Computed values

With DFT-PBEsol, we obtain for V2InN (R3m) a formation energy of -0.73 eV/atom.
Calculations on In2Se2S (P3m1) with r2SCAN+rVV10 yield a formation energy of -0.68 eV/atom.
With r2SCAN+rVV10, we obtain for KCuS (I4/mmm) a formation energy of -0.80 eV/atom.
With DFT (r2SCAN), we obtain for Mn2Al3Si (Fd-3m) a formation energy of -0.23 eV/atom.
With DFT (r2SCAN), we obtain for KTlSeO4 (Cmcm) a formation energy of -1.22 eV/atom.
Calculations on CsZnBP2O8 (P-1) with DFT (r2SCAN) yield a formation energy of -2.42 eV/atom.
Calculations on Tl2InGaBr4 (P2/m) with r2SCAN+rVV10 yield a formation energy of -0.74 eV/atom.
Calculations on Zr2GeN4 (P212121) with DFT (r2SCAN) yield a formation energy of -1.22 eV/atom.